DFT results

* trigonal KAsTeO6 [P312]: DFT-HSE06 bulk modulus in HSE06 66 GPa, shear modulus in HSE06 34 GPa, Young's modulus in HSE06 87 GPa